Computed values

## irarsite (AsIrS) (space group P2<sub>1</sub>3)
at 0 K, r2SCAN+rVV10 results
largest clamped Pockels coefficient r: 0.11 pm/V
largest clamped n³r: 5.6 pm/V
clamped n³r over the permittivity along the field in the best direction: 0.33 pm/V

## ZrMoSi (space group Pmmn)
r²SCAN results
states at the Fermi level: 0.49 per eV per atom

## Ba<sub>3</sub>O<sub>7</sub>Sb<sub>2</sub> (space group I4/mmm)
r²SCAN results
states at the Fermi level per eV per atom of its element (Ba 5d): 0.012
states at the Fermi level per eV per atom of its element (Sb 5s): 0.28
states at the Fermi level per eV per atom of its element (Sb 5p): 0.081
states at the Fermi level per eV per atom of its element (O 2p): 0.10

## C15 Mo<sub>2</sub>Zr (space group Fd-3m)
GGA-PBEsol results
bulk modulus: 202 GPa
measured: bulk modulus 200.4 GPa

## titanium molybdenum boride (TiMoB<sub>4</sub>) (space group Immm)
r²SCAN results
quadrupole coupling size (Mo): 2.27 MHz
highest NQR line (Mo): 0.639 MHz
field gradient Vzz (B): 0.36 ×10²¹ V/m²
field gradient's asymmetry (B): 0.65
quadrupole coupling size (B): 0.357 MHz
highest NQR line (B): 0.191 MHz

## Ta-Ru-Ga compound TaRuGa (space group P-62m)
r²SCAN results
remark: metallic, and in good metals electrons carry most of the heat
bulk over shear modulus: 2.60
longitudinal sound speed: 5.17 km/s
transverse sound speed: 2.60 km/s
mean sound speed: 2.92 km/s
Debye temperature: 349 K
minimum lattice thermal conductivity: 0.93 W/(m K)

## Br2 F4 Mo1 Rb2 (space group I4/mmm, No. 139)
DFT-LDA results
magnetic moment: 0.22 μB per atom

## AgBr<sub>5</sub>SbTl (space group C2/c)
r2SCAN+rVV10 results
electrons per atom (filled shells, Tl 6s): 2.0
band centre from the valence band top (filled shells, Tl 6s): -3.83 eV
electrons per atom (filled shells, Tl 6p): 0.8
electrons per atom (filled shells, Ag 4d): 9.9
band centre from the valence band top (filled shells, Ag 4d): -2.34 eV
electrons per atom (filled shells, Sb 5s): 2.0